First-principles data

DFT-PBEsol predicts that BiCo4Zr4Sb3 (P-43m, no. 215) has a unit-cell volume of 221.1 Å³ and a number of formula units Z of 1. DFT-PBEsol gives Lu3Sc3In2O (Fmm2) a unit-cell volume (36 atoms) of 750.1 Å³. DFT-PBE gives Hg5Se2Te3 (C2) a unit-cell volume of 687.7 Å³ and a number of atoms in the cell of 20. DFT-PBEsol gives Ta2Ni (Fm-3m, no. 225) a unit-cell volume (12 atoms) of 203.3 Å³. DFT-PBEsol gives Mg5PrY2 (I4/mmm) a unit-cell volume (16 atoms) of 411.0 Å³. DFT-r2SCAN predicts that MgAl2O4 (R3m) has a unit-cell volume (hexagonal axes) of 394.0 Å³ and a number of atoms in the cell of 42. DFT-r2SCAN gives Ti8Pt8Ge4Si3Sb (I-4m2) a unit-cell volume (Z = 2) of 843.8 Å³. rVV10 gives Ge2Sb2O5 (P-3m1, no. 164) a unit-cell volume of 137.0 Å³ and a number of formula units Z of 1. r2SCAN+rVV10 predicts that In2Cd7Te10 (C2, no. 5) has a unit-cell volume (Z = 4) of 2654 Å³. MACE-MPA-0 (machine-learned potential) predicts that Ga2Ir2Fe2VZr (P-4m2, no. 115) has a unit-cell volume of 114.0 Å³ and a number of formula units Z of 1. PBE0 gives V2NaO4 (C2/c, no. 15) a unit-cell volume of 330.4 Å³, a number of formula units Z of 4 and a volume per atom of 11.80 Å³. DFT-r2SCAN predicts that delafossite AgLuO2 (R-3m, no. 166) has a unit-cell volume (hexagonal axes) of 188.8 Å³, a number of formula units Z of 3 and a volume per atom of 15.73 Å³. DFT-r2SCAN predicts that Tc2CrTi (Fm-3m, no. 225) has a unit-cell volume of 219.8 Å³, a number of formula units Z of 4 and a volume per atom of 13.74 Å³. DFT-r2SCAN predicts that ZrSi (F-43m, no. 216) has a unit-cell volume (8 atoms) of 226.4 Å³. PBEsol+D3 predicts that BaMg3Te4 (Pm-3m) has a unit-cell volume (Z = 1) of 246.9 Å³. DFT-r2SCAN gives SrHOI (P63mc) a unit-cell volume of 182.4 Å³ and a number of atoms in the cell of 8. AM05 predicts that Bi2AuRuO6 (R3, no. 146) has a unit-cell volume (hexagonal axes, 30 atoms) of 428.9 Å³. DFT-r2SCAN predicts that Mo2Zr3Si3C (P6_3/mcm, no. 193) has a unit-cell volume (18 atoms) of 275.8 Å³. DFT (LDA) gives ZrGe5N8 (R-3m, no. 166) a unit-cell volume (hexagonal axes) of 437.7 Å³ and a number of atoms in the cell of 42. BLYP predicts that Zn4RhSc (F-43m, no. 216) has a unit-cell volume (24 atoms) of 364.5 Å³. r2SCAN+SOC predicts that TiCu4Te2S2 (Fmm2, no. 42) has a unit-cell volume of 734.3 Å³ and a number of atoms in the cell of 36. DFT-PBEsol predicts that Cd2Si2PAs3 (P1, no. 1) has a unit-cell volume (8 atoms) of 184.1 Å³. DFT-r2SCAN predicts that Ti3Sc2B2C4 (P6_3/mmc, no. 194) has a unit-cell volume of 233.4 Å³, a number of atoms in the cell of 22 and a volume per atom of 10.61 Å³. DFT-PBE gives rock-salt VN a unit-cell volume (Z = 4) of 69.83 Å³ and a volume per atom of 8.729 Å³. DFT-r2SCAN gives Li2KP (Pmmn, no. 59) a unit-cell volume (8 atoms) of 173.5 Å³. DFT-PBEsol gives Zn2Cd3SeTe4 (I-4m2, no. 119) a unit-cell volume (20 atoms) of 606.0 Å³. DFT-HSE06 gives Nb4Bi5KO18 (Cm, no. 8) a unit-cell volume (56 atoms) of 791.8 Å³ and a volume per atom of 14.14 Å³. MACE-MPA-0 (machine-learned potential) gives Sr2La2CoTe2O12 (R-3) a unit-cell volume (hexagonal axes, Z = 3) of 769.0 Å³. DFT-r2SCAN predicts that NaCl-type HfC has a unit-cell volume (Z = 4) of 100.4 Å³. SevenNet-l3i5 (machine-learned potential) gives CrWV6 (P4/mmm, no. 123) a unit-cell volume (8 atoms) of 108.0 Å³. MACE-MPA-0+D3(BJ) (machine-learned potential) predicts that TiHfPb2O6 (P4/mmm, no. 123) has a unit-cell volume of 132.8 Å³ and a number of atoms in the cell of 10. DFT-r2SCAN gives TaAl3O7 (C222_1, no. 20) a unit-cell volume of 441.4 Å³, a number of formula units Z of 4 and a volume per atom of 10.03 Å³.